Simulation summary

When orthorhombic In2NiY in Cmcm, no. 63 is calculated with PBE, the volume of the conventional unit cell is 336.8 Å³ and the number of formula units Z is 4.